Calculated properties

| Compound | Symmetry | Method | Result |
|---|---|---|---|
| In2Ga2Al3P7 | I-4m2 | PBEsol | cell volume (Z = 2) 606.2 Å³; volume per atom 21.65 Å³ |
| InAl$_{2}$Sb$_{3}$ | No. 156 | SevenNet-l3i5 (machine-learned potential) | unit cell volume (6 atoms) 193.5 Å³; volume per atom 32.25 Å³ |
| ScInGa$_{2}$O$_{6}$ | No. 146 | SevenNet-l3i5 (machine-learned potential) | unit cell volume (hexagonal axes) 339.5 Å³; number of atoms in the cell 30; volume per atom 11.32 Å³ |
| CaMgAu$_{2}$ | No. 123 | PBEsol | volume of the conventional unit cell (4 atoms) 80.31 Å³; volume per atom 20.08 Å³ |